DFT results

Compound & Space group & Case & Method & Remark & Result \\
\hline
Ba2TiSnO6 & Fm-3m & - & vdW-DF3-opt1 & - & bulk modulus B 164 GPa \\
CdFe2I8 & C2/m & - & r2SCAN+U+rVV10 & - & TN 54 K; TMF 89 K; θCW -141 K; magnon bandwidth W 11 meV \\
Ba1 Ga2 Si2 Sr1 & P6_3/mmc & - & DFT-r2SCAN & - & mean imaginary part of the interband dielectric function from 800 to 2500 nm 8.5 \\
Cu1 Pd2 Ta1 & I4/mmm & - & DFT-HSE06 & - & density of states within about 0.2 eV of the Fermi energy 0.390 states/eV per atom; mean Fermi velocity ⟨vF⟩ 2.816 10⁵ m/s \\
CaAs2O6 & P63/mcm & at 300 K & DFT-r2SCAN & - & ω at 50% κph accumulation 96 cm^-1; ω at 90% κph accumulation 268 cm^-1 \\
Nb5 W1 & C2/m & at the lattice parameters of WMo5 & DFT-PBEsol & - & computed Eg 0.00 eV \\
Au7 Mn1 Pd4 & P-1 & - & DFT-r2SCAN & - & d(log moment)/d(log volume) 0.18; bulk modulus B 159 GPa \\
melt-quenched amorphous Zn0.43Sn0.37In0.2O1.47 & - & - & r2SCAN+rVV10 & a learned potential made the glass & ion-clamped dielectric constant 4.35; zero-frequency dielectric constant 15.7 \\
Sr11Al4Sn3 & Fm-3m & - & DFT-r2SCAN & - & ΔHf -0.48 eV per atom \\
CaMgPuN3 & P21/m & - & DFT-r2SCAN & - & number of electrons in occupied 6d states per Pu atom 1.8; occupied Pu 6d band centre relative to EF -3.43 eV; number of electrons in occupied 5f states per Pu atom 4.9; occupied Pu 5f band centre relative to EF -1.73 eV; number of electrons in occupied 2p states per N atom 4.2; occupied N 2p band centre relative to EF -2.70 eV \\
HfZrO4 & Pc & Si on Hf's site next to interstitial H, an ordered alloy & DFT-HSE06 & - & net spin moment at charge +1 0 μB; net spin moment at charge -1 0 μB \\
P-3m1 CaCd2As2(10-11) on I4/mmm Ba2ZrO4(001) & - & - & r2SCAN+rVV10 & - & work of separation W_sep 0.88 J m⁻²; minimum interfacial distance 2.31 angstrom; interfacial dipole 2.92 eV \\
Cu4 Si1 & I4/m & +1.5% strain applied along the [001] axis & WC & - & computed Eg 0.00 eV \\
MgZn5S4Se2 & P3m1 & +1% biaxial strain in the (0001) plane & DFT-r2SCAN & - & strain energy per atom 1.814 meV atom⁻¹; half-trace of the in-plane stress tensor (compression negative) 1.355 GPa \\
Ge6 Sn1 Te8 & R-3 & - & r2SCAN+rVV10 & - & exfoliation energy 19.2 meV/Å²; E_exf per atom 105 meV atom⁻¹; ionisation energy I of the free-standing layer 5.20 eV \\
Co1 Cu1 Sc1 & Imma & - & DFT-r2SCAN & - & Sc magnetic moment -0.23 μB; Co magnetic moment 1.44 μB; Cu magnetic moment -0.04 μB \\